Simulation summary

[r2SCAN with HSE06 band edges] RbZn2(BO3)Cl2 [#155], missing Zn atom (V(Zn)): number of unpaired electrons in the +2 charge state = 0.00, number of unpaired electrons in the 0 charge state = 0.00, number of unpaired electrons in the -1 charge state = 1, number of unpaired electrons in the -2 charge state = 0.00